Calculated properties

compound & symmetry & functional & remark & energy relative to the Pmm2 order with 46% unlike pairs [meV/atom] \\
\hline
Pb3SnSeTe2S & #5 & r²SCAN & doubtful: the cells may differ in a second way, such as a distortion that only some of them made, so their differences needn't come from the stated change & -5.069 \\